[r2SCAN-L] Ir12Sn3Ge [P-42m] (remark: doubtful: it includes the strain energy of another functional's geometry): mixing energy relative to Ir₃Ge and Ir₃Sn in the I4/mcm structure = 33.98 meV per atom